1. Cu2Ni2Mn [I4/mmm, No. 139]: DFT (PBEsol) (remark: other calculations of this phase find no net moment) magnetic moment per formula unit 3.96 μB
2. NiCr2O4 [Fd-3m]: DFT-LDA magnetic moment per formula unit 1.00 μB
3. Ba3BO3P [P63/mmc, No. 194]: DFT (PBE) magnetic moment 0.00 μB/formula unit
4. EuLa2O3 [P-3m1, No. 164]: r²SCAN+rVV10 (remark: the magnetic order is undecided) magnetic moment 6.99 μB per formula unit
5. Ir3Ni2La5 [Immm, No. 71]: r²SCAN+rVV10 net magnetic moment per formula unit 0.00 μB
6. IrLaCsSi4 [Cmcm, No. 63]: DFT (r2SCAN) total spin moment per formula unit 0.00 μB
7. Rh2Si [I4/mcm, No. 140]: DFT (r2SCAN) net magnetic moment per formula unit 0.00 μB
8. Hg2Sc7Te2 [Imm2, No. 44]: r²SCAN+rVV10 (remark: the magnetic order is undecided) net magnetic moment per formula unit 1.93 μB
9. CsV8MoSn6Sb5 [Cmmm]: r²SCAN+rVV10 total spin moment per formula unit 0.00 μB
10. PuHgRbCl6 [P-31c, No. 163]: r²SCAN+U magnetic moment 5.00 μB/formula unit
11. Ni2Pd4Fe3Si3 [P-3m1, No. 164]: AM05 (remark: another spin order may be lower) magnetic moment per formula unit 9.72 μB
12. PbCs2F6 [P-3m1, No. 164]: HSEsol total magnetic moment 0.00 μB/formula unit
13. WCuRbCs2TeS4 [P21/m, No. 11]: r²SCAN+rVV10 magnetic moment 0.00 μB/formula unit
14. Sn2Te5 [C2/m, No. 12]: rev-vdW-DF2 net magnetic moment 0.00 μB per formula unit
15. AlSb3 [P63mc]: r²SCAN+rVV10 net magnetic moment per formula unit 0.00 μB
16. Cu2GeTeSe2 [Imm2, No. 44]: DFT (r2SCAN) net moment 0.00 μB per formula unit
17. Mn2HfO6 [P-31m, No. 162]: PBEsol+U (remark: not the ground state) total spin moment per formula unit 6.00 μB
18. GaCo2U [P21/m, No. 11]: DFT (r2SCAN) total spin moment per formula unit 0.00 μB
19. YZn3GaBi4 [P3m1]: r²SCAN+rVV10 magnetic moment 0.00 μB/formula unit
20. Al7MnGd8O24 [P-1, No. 2]: DFT (r2SCAN) (remark: the magnetic order is undecided) net moment per formula unit 24.0 μB
21. 2-MnP4: DFT (r2SCAN) total magnetic moment 0.00 μB per formula unit
22. Ni3CoMn [Cm, No. 8]: DFT-LDA (remark: another spin order may be lower) total magnetic moment per formula unit 4.59 μB
23. graphane (CH) [P-3m1, No. 164]: r²SCAN+D4 magnetic moment 0.00 μB/formula unit
24. rock-salt VN [Fm-3m]: MS2 (remark: in its own antiferromagnetic order) net moment 0.00 μB/formula unit